DFT results

The (0001) face of Ba2 Rh1 Zn1 (space group P63/mmc, no. 194) was studied in r2SCAN+rVV10, where its work function φ equals 2.54 eV. Within DFT-r2SCAN, the (100) surface of Y2CdGe2 (space group P4/mbm) (ending in Ge over Y) is found to have a work function φ of 3.75 eV. The (100) face of fcc nickel (terminated by Ni over Ni) was studied in DFT-r2SCAN, where its work function φ equals 4.96 eV. Measurements on the (100) surface of Ni (Fm-3m) find a work function of 4.89 eV (fcc, single crystal, (100) face, thermionic emission). Within DFT-r2SCAN, the (11-20) face of Hf3 O1 (space group R-3c, no. 167) is found to have a work function φ of 3.76 eV. The (110) surface of Mn5GaSe8 (space group F-43m) (ending in MnSe (out of MnSe2) over Se (out of MnSe2) and Mn3GaSe4) was studied in DFT-r2SCAN, where its work function φ equals 5.43 eV. A (100)-oriented slab of Ba1 Ge3 Pd1 (about 9 Å thick, with nickel in place of the outermost palladium) was studied in DFT-r2SCAN, where its work function φ equals 3.60 eV. Within DFT-r2SCAN, the (112) face of Ge1 Ir1 La1 (space group I41md, no. 109) (terminated by Ir over La) is found to have a work function φ of 3.50 eV. The (10-10) face of Au2 Pt1 (space group P-3m1, no. 164) (12.2 Å thin film) was studied in DFT-r2SCAN, where its work function φ equals 5.25 eV. The (100) face of La1 Mn2 N1 Si1 (space group Cmcm, no. 63) (3.8 Å thin film) was studied in DFT-HSE06 (remark: not the ground state; doubtful), where its work function φ equals 2.76 eV. The (010) face of Pt5 W1 (space group Cmmm, no. 65) (11.7 Å thin film) was studied in r2SCAN+SOC, where its work function φ equals 5.12 eV. The (101) face of Al3 Co2 Cu1 (space group P4/mmm, no. 123) (13.4 Å thin film) was studied in DFT-HSE06 (remark: doubtful: the cells may be in different spin or electronic states, so their differences needn't come from the stated change), where its work function φ equals 3.91 eV. Within DFT-r2SCAN, the (010) face of S2 Sc3 Se1 (space group Immm, no. 71) (terminated by S2 Sc3 Se1 over S2 Sc3 Se1) is found to have a work function φ of 2.85 eV. The (100) surface of Zr3Cu (space group P4/mmm) (ending in half a plane of Zr over ZrCu) was studied in DFT-r2SCAN, where its work function φ equals 3.74 eV. The (11-21) face of Co1 Sn1 Th1 (space group P-62m, no. 189) (terminated by 2 Co over 2 Th) was studied in DFT-r2SCAN, where its work function φ equals 3.28 eV. The (100) face of C15 ScFe2 (terminated by half a layer of Fe over Sc) was studied in DFT-r2SCAN, where its work function φ equals 3.55 eV. Within DFT-r2SCAN, the (310) surface of CuZr2S4 (space group Fd-3m) is found to have a work function φ of 4.69 eV. Within DFT-r2SCAN, the (0001) face of As2 Cu4 Sr1 (space group R-3m, no. 166) is found to have a work function φ of 2.38 eV. The (001) face of Co1 Ni5 Pd2 (space group Immm, no. 71) (7.5 Å thin film) was studied in BEEF-vdW, where its work function φ equals 4.86 eV. The (11-21) surface of TaMnGe (space group P-62m) (ending in 2 Ge over 2 Ta) was studied in DFT-r2SCAN, where its work function φ equals 4.51 eV. Within DFT-r2SCAN, the (110) face of Fe5 Pd1 Pt4 (space group P2/m, no. 10) (9.2 Å thin film) (remark: doubtful: the cells may differ in a second way, such as a distortion that only some of them made, so their differences needn't come from the stated change) is found to have a work function φ of 4.53 eV. A sheet of CoSe was studied in r2SCAN+rVV10, where its work function φ equals 4.52 eV. A (110)-oriented slab of Co1 Ir2 (thickness ≈ 9 Å, indexed as {100} in the underlying cubic cell, Rh substituted for the outermost Co) was studied in rev-vdW-DF2, where its work function φ equals 5.66 eV. The (10-1) face of La4 O15 Ti1 V4 (space group C2/c, no. 15) was studied in DFT-r2SCAN, where its work function φ equals 3.14 eV. The (170) surface of CaPdSn2 (space group Cmcm) was studied in DFT-r2SCAN, where its work function φ equals 3.40 eV. The (114) face of Ag2 Sb1 Tb5 (space group I4/mcm, no. 140) was studied in r2SCAN+rVV10, where its work function φ equals 3.29 eV. Within GAM, the (11-20) face of trinickel nitride (space group P6322, no. 182) (11.4 Å thin film) is found to have a work function φ of 4.40 eV. Within rev-vdW-DF2, the (100) face of Al2 Sn2 Sr3 (space group Immm, no. 71) (11.1 Å thin film) is found to have a work function φ of 3.63 eV. The (010) face of Ru5 Si3 (space group Pbam, no. 55) (terminated by RuSi over Ru) was studied in DFT-r2SCAN, where its work function φ equals 4.51 eV. Within DFT-r2SCAN, the (101) face of Ge1 Pd2 Si1 Y1 (space group I4mm, no. 107) (terminated by Pd over Ge) is found to have a work function φ of 4.82 eV. The (10-17) face of Bi2 Sb2 Se3 (space group R-3m, no. 166) was studied in r2SCAN+rVV10, where its work function φ equals 4.33 eV. Within DFT-r2SCAN, the (001) surface of Fe5B3 (space group I4/mcm) is found to have a work function φ of 4.87 eV. Within r2SCAN+rVV10, the (21-30) face of Nb3 Te4 (space group P63/m, no. 176) (terminated by half a layer of Te over Nb, Te, Nb, Nb, Te, half a layer of Te, half a layer of Te, Te, Nb and Nb) is found to have a work function φ of 4.36 eV.